Simulation summary

compound  space group  system  theory  remark  result
Ra₂AsI  #166  -  r2SCAN+rVV10 shifted to the HSE06 gap  -  calculated blueshift of the absorption onset from the bandgap 0.02 eV; E_onset (direct absorption, α = 10/μm) 2.61 eV; direct contribution to the absorption coefficient at 589 nm 4.2 per μm; theoretical maximum power conversion efficiency of a 0.5 μm thick solar cell from direct absorption 24.8 %
CaGe₃S₄  #63  electron transport  HSE06 + SOC  -  thermoelectric power at 900 K and a carrier density of 1e+18 cm⁻³ -641 uV/K; thermoelectric power at 900 K and a carrier density of 1e+19 cm⁻³ -449 uV/K; thermoelectric power at 900 K and a carrier density of 1e+20 cm⁻³ -272 uV/K; thermoelectric power at 900 K and a carrier density of 1e+21 cm⁻³ -133 uV/K
Ta₅N₆(101̄0) (P6₃/mcm)/CaWO₄(001) (I4₁/a)  -  -  r2SCAN+rVV10 with HSE06 band edges  this method failed a lab check: a barrier's change between two metals on one substrate  Schottky barrier to the conduction band 0.877 eV; Schottky barrier to the valence band 4.70 eV
silver tin antimonide AgSn₂Sb₂  #12  -  r2SCAN+rVV10  -  4d-projected local density of states at the Fermi level per eV per silver atom 0.087; 5s-projected local density of states at the Fermi level per eV per tin atom 0.068; 5p-projected local density of states at the Fermi level per eV per tin atom 0.23; 5s-projected local density of states at the Fermi level per eV per antimony atom 0.051; 5p-projected local density of states at the Fermi level per eV per antimony atom 0.40